DFT results

Compound	Space group	System	Functional	Remark	Result
NiSi3P4	I-42m	-	r²SCAN	-	gap slope with pressure -3.1 meV/GPa; calculated gap slope with log volume 0.36 eV; calculated least direct gap slope with log volume -0.65 eV; hydrostatic bulk modulus 116 GPa
Ra2PoO	P4/nmm	-	r2SCAN+rVV10	-	energy above hull 0.0 meV/atom; cohesive energy 4.40 eV/atom; density 7.89 g/cm³; formation energy with spin-orbit coupling -2.199 eV/atom
Pd5PbAs	P4/mmm	-2.4% equibiaxial strain in (001)	r2SCAN+rVV10	doubtful	density of states within about 0.2 eV of the Fermi level 0.329 states/eV per atom; energy relative to the unstrained cell 12.90 meV/atom
MgBeGe2As4	I-4	-	r2SCAN+rVV10	-	density 4.52 g/cm³; energy above competing phases 47 meV/atom; cohesive energy 3.51 eV/atom
SnGeP4N8	Pc	substitutional Si on the P site	r2SCAN+rVV10, against HSE06's band edges	-	dopant acceptor level above the valence-band top 0.53 eV; defect's deepest level, from the nearer band edge 0.53 eV
YGaF6	Fm-3m	-	PBEsol	-	volume 17 Å³/atom
Y2Ge2O7	C2/c	-	r²SCAN	doubtful	hole mass (harmonic mean over directions) 2.302 m_e
La3Cu2Zn9	Immm	-	r²SCAN	-	reflectance (450 nm) 63 %; reflectance (550 nm) 62 %; reflectance (633 nm) 63 %; reflectance (650 nm) 64 %
V2O2(CN2)	P-3m1	absolute temperature 300 K	r²SCAN	-	frequency below which heat is carried in 100 nm grains (50%) 157 cm-1; frequency below which heat is carried in 100 nm grains (90%) 294 cm-1
Ba2MgS3	Pnma	-	r2SCAN+rVV10	-	field gradient Vzz (Mg) 0.34 ×10²¹ V/m²; field gradient's asymmetry (Mg) 0.43; quadrupole coupling size (Mg) 1.65 MHz; highest NQR line (Mg) 0.480 MHz
CdTe	P6422	H in an interstitial position	r2SCAN+rVV10 with HSE06 band edges	-	transition level above valence band (+1/0) 0.92 eV; transition level below conduction band (+1/0) 0.00 eV
GaAs	-	-	PBEsol, with HSE06's band energies	-	ambipolar mobility 907 cm²/(V s)